Calculated properties

When Sc2MgGa3 (Fmmm) is calculated with r2SCAN meta-GGA, the distance between nearest gallium atoms is 2.52 Å, the minimum magnesium–gallium bond distance d_min is 2.59 Å, the minimum scandium–gallium bond distance d_min is 2.98 Å and the minimum scandium–magnesium bond distance d_min is 3.03 Å.
When ZnCoCr4O8 (F-43m) is calculated with r2SCAN+U, the minimum cobalt–oxygen bond distance d_min is 1.97 Å, the minimum zinc–oxygen bond distance d_min is 1.97 Å and the minimum chromium–oxygen bond distance d_min is 1.99 Å.
When Ir6Mg2B (Fm-3m) is calculated with r2SCAN meta-GGA, the minimum iridium–boron bond distance d_min is 2.07 Å and the minimum magnesium–iridium bond distance d_min is 2.81 Å.
We ran r2SCAN meta-GGA on SrRu(PO4)2 (C2/m) and found that its minimum phosphorus–oxygen bond distance d_min is 1.51 Å, its minimum ruthenium–oxygen bond distance d_min is 1.93 Å and its minimum strontium–oxygen bond distance d_min is 2.57 Å.
We ran r2SCAN+U+rVV10 on CoSbO2I (P2_1/m) and found that its minimum cobalt–oxygen bond distance d_min is 2.02 Å, its minimum antimony–oxygen bond distance d_min is 2.05 Å and its minimum cobalt–iodine bond distance d_min is 2.61 Å.
When PdPtCuGa (F-43m) is calculated with r2SCAN meta-GGA, the minimum palladium–copper bond distance d_min is 2.62 Å, the minimum palladium–gallium bond distance d_min is 2.62 Å and the minimum platinum–copper bond distance d_min is 2.62 Å.
We ran r2SCAN+rVV10 on Ba3Ge2P4 (C2/c) and found that its minimum germanium–phosphorus bond distance d_min is 2.26 Å and its minimum barium–phosphorus bond distance d_min is 3.16 Å.
When GaPdMg6Ba2 (R-3m) is calculated with r2SCAN meta-GGA, the minimum magnesium–palladium bond distance d_min is 2.56 Å, the minimum magnesium–gallium bond distance d_min is 2.78 Å and the minimum barium–magnesium bond distance d_min is 3.79 Å.
We ran r2SCAN+rVV10 on HfLa3Sb5 (P6_3/mcm) and found that its minimum hafnium–antimony bond distance d_min is 2.93 Å, its distance between nearest antimony atoms is 3.18 Å and its minimum lanthanum–antimony bond distance d_min is 3.25 Å.
We ran r2SCAN meta-GGA on Pt3Fr2O8 (C2/m) and found that its minimum platinum–oxygen bond distance d_min is 1.97 Å and its minimum francium–oxygen bond distance d_min is 2.90 Å.
We ran r2SCAN+rVV10 on BiCdSrK2Sb (Pmc2_1) and found that its minimum cadmium–antimony bond distance d_min is 2.94 Å, its minimum cadmium–bismuth bond distance d_min is 3.08 Å, its minimum strontium–antimony bond distance d_min is 3.35 Å and its minimum potassium–antimony bond distance d_min is 3.37 Å.
We ran r2SCAN+rVV10 on C10H7F3N2O2S (P-1) and found that its minimum carbon–hydrogen bond distance d_min is 1.08 Å, its minimum carbon–fluorine bond distance d_min is 1.33 Å, its minimum carbon–nitrogen bond distance d_min is 1.33 Å, its distance between nearest carbon atoms is 1.36 Å, its distance between nearest nitrogen atoms is 1.40 Å and its minimum oxygen–sulfur bond distance d_min is 1.44 Å.
We ran r2SCAN meta-GGA on UMnLi2Se4 (P2/m) and found that its minimum lithium–selenium bond distance d_min is 2.76 Å, its minimum manganese–selenium bond distance d_min is 2.76 Å and its minimum uranium–selenium bond distance d_min is 2.78 Å.
We ran r2SCAN meta-GGA on Al4Co3Fe (P4/mmm) and found that its minimum cobalt–aluminum bond distance d_min is 2.45 Å and its minimum iron–aluminum bond distance d_min is 2.55 Å.
When Hg2Au2RbCs (P-3m1) is calculated with r2SCAN meta-GGA, the minimum gold–mercury bond distance d_min is 2.87 Å, the minimum rubidium–gold bond distance d_min is 3.64 Å and the minimum cesium–mercury bond distance d_min is 3.82 Å.
We ran r2SCAN meta-GGA on CrNiIr2 (I4/mmm) and found that its minimum chromium–iridium bond distance d_min is 2.62 Å and its minimum nickel–iridium bond distance d_min is 2.62 Å.
We ran r2SCAN+U on Cu3P2O8 (P2_1/c) and found that its minimum phosphorus–oxygen bond distance d_min is 1.51 Å and its minimum copper–oxygen bond distance d_min is 1.94 Å.
When SrTlSBr (R3m) is calculated with r2SCAN+rVV10, the minimum strontium–sulfur bond distance d_min is 2.93 Å, the minimum thallium–sulfur bond distance d_min is 3.06 Å and the minimum strontium–bromine bond distance d_min is 3.10 Å.
When Ag5Mg6Ge (P2/m) is calculated with r2SCAN meta-GGA, the minimum magnesium–silver bond distance d_min is 2.82 Å and the minimum magnesium–germanium bond distance d_min is 2.86 Å.
When Fe3W(PO4)6 (R3) is calculated with r2SCAN+U, the minimum phosphorus–oxygen bond distance d_min is 1.51 Å, the minimum tungsten–oxygen bond distance d_min is 1.89 Å and the minimum iron–oxygen bond distance d_min is 1.96 Å.
We ran r2SCAN+rVV10 on Bi3PdSr3 (C2/m) and found that its minimum palladium–bismuth bond distance d_min is 2.78 Å, its distance between nearest bismuth atoms is 3.20 Å, its minimum strontium–bismuth bond distance d_min is 3.32 Å and its minimum strontium–palladium bond distance d_min is 3.37 Å.
When Pb2HgO2Cl2 (C2/m) is calculated with r2SCAN+rVV10, the minimum mercury–oxygen bond distance d_min is 2.03 Å, the minimum lead–oxygen bond distance d_min is 2.37 Å and the minimum mercury–chlorine bond distance d_min is 3.03 Å.
We ran r2SCAN meta-GGA on CaMg12Zn5 (Immm) and found that its distance between nearest zinc atoms is 2.48 Å, its minimum magnesium–zinc bond distance d_min is 2.74 Å and its minimum calcium–magnesium bond distance d_min is 3.18 Å.
We ran r2SCAN meta-GGA on ZnInGaSn (F-43m) and found that its minimum indium–gallium bond distance d_min is 3.05 Å, its minimum zinc–indium bond distance d_min is 3.05 Å and its minimum zinc–tin bond distance d_min is 3.05 Å.
When AlPt2Li4Ge (P-4m2) is calculated with r2SCAN meta-GGA, the minimum lithium–germanium bond distance d_min is 2.58 Å, the distance between nearest lithium atoms is 2.58 Å, the minimum lithium–platinum bond distance d_min is 2.60 Å and the minimum platinum–aluminum bond distance d_min is 2.60 Å.
We ran r2SCAN+rVV10 on SnS (Fddd) and found that its minimum tin–sulfur bond distance d_min is 2.65 Å.
We ran r2SCAN meta-GGA on Bi2NiMg6 (P-62m) and found that its minimum magnesium–nickel bond distance d_min is 2.59 Å and its minimum magnesium–bismuth bond distance d_min is 3.13 Å.
When ordered Ta0.5Nb0.5Pt7 (P4/mmm) is calculated with r2SCAN meta-GGA, the minimum tantalum–platinum bond distance d_min is 2.75 Å, the minimum niobium–platinum bond distance d_min is 2.76 Å and the distance between nearest platinum atoms is 2.76 Å.
When CaTiMoP3O12 (R3c) is calculated with r2SCAN+U, the minimum phosphorus–oxygen bond distance d_min is 1.50 Å, the minimum titanium–oxygen bond distance d_min is 1.90 Å, the minimum molybdenum–oxygen bond distance d_min is 2.04 Å and the minimum calcium–oxygen bond distance d_min is 2.37 Å.
We ran r2SCAN meta-GGA on Al6Mg2Y (P6/mmm) and found that its distance between nearest aluminum atoms is 2.60 Å, its minimum magnesium–aluminum bond distance d_min is 3.08 Å and its minimum yttrium–aluminum bond distance d_min is 3.12 Å.
We ran r2SCAN meta-GGA on Pd2RhFe3 (Cmmm) and found that its minimum iron–rhodium bond distance d_min is 2.61 Å and its minimum iron–palladium bond distance d_min is 2.65 Å.
We ran r2SCAN+U on MoLaBa2O6 (C2/m) and found that its minimum molybdenum–oxygen bond distance d_min is 1.91 Å, its minimum lanthanum–oxygen bond distance d_min is 2.36 Å and its minimum barium–oxygen bond distance d_min is 2.75 Å.